DFT results

BaEu2I6 [P-31m] | r²SCAN+rVV10 | energy above hull 57 meV/atom | cohesive energy 3.63 eV/atom | density 4.68 g/cm³ | formation energy with spin-orbit coupling -1.858 eV/atom
Rb3GdAs2S8 [C2/c] | r²SCAN+rVV10 | energy above hull 0.0 meV/atom | cohesive energy 3.77 eV/atom | density 3.41 g/cm³
RhF4 [Fdd2] | DFT (r2SCAN) | energy above hull 0.0 meV/atom | cohesive energy 3.44 eV/atom | density 4.73 g/cm³
C14H11Cl3N4O2 [P-1] | r²SCAN+rVV10 | energy above hull 285 meV/atom | cohesive energy 4.96 eV/atom | density 1.72 g/cm³
K4Ce3BiSe8 [R-3m] | r²SCAN+rVV10 | energy above hull 1 meV/atom | cohesive energy 4.31 eV/atom | density 4.77 g/cm³
Ba2CaIrO6 [Fm-3m] | DFT (r2SCAN) | energy above hull 0.0 meV/atom | cohesive energy 5.43 eV/atom | density 6.83 g/cm³ | formation energy with spin-orbit coupling -2.401 eV/atom
ZrSnSe3S [Pmn2_1] | r²SCAN+rVV10 | energy above hull 74 meV/atom | cohesive energy 4.43 eV/atom | density 5.15 g/cm³ | formation energy with spin-orbit coupling -0.987 eV/atom
Na2TlPuCl6 [R3] | r²SCAN+rVV10 | energy above hull 56 meV/atom | cohesive energy 3.69 eV/atom | density 4.16 g/cm³ | formation energy with spin-orbit coupling -2.038 eV/atom